Calculated properties

| Compound | Symmetry | Functional | Result |
|---|---|---|---|
| quadruple perovskite TmCu3Mn4O12 | Im-3 | r2SCAN+U | E above hull 12 meV per atom; electronic DOS g(E_F) 0.14 per eV per atom; bare electronic specific heat coefficient γ 6.8 mJ/(mol K²); ρ 6.75 g/cm3; total magnetization excluding 4f moments 10.00 μB per formula unit |
| MgAg₃Al₃ | No. 148 | r2SCAN | E above hull 50 meV per atom; cohesive energy (E_coh) 3.07 eV/atom; electronic DOS g(E_F) 0.24 per eV per atom; bare electronic specific heat coefficient γ 3.99 mJ/(mol K²); ρ 5.39 g/cm3 |